Computed values

Within r2SCAN+rVV10, amorphous Si oxynitride with 73% N (remark: a learned potential made the glass) is found to have a vibrational contribution to the entropy at room temperature of 1.25 k_B per atom and a zero-point energy of 110 meV atom⁻¹.

amorphous Al70Ta24Ti6 oxide was studied in r2SCAN+rVV10 (remark: a learned potential made the glass), where its vibrational contribution to the entropy at room temperature equals 1.84 k_B per atom and its zero-point energy equals 84.8 meV atom⁻¹.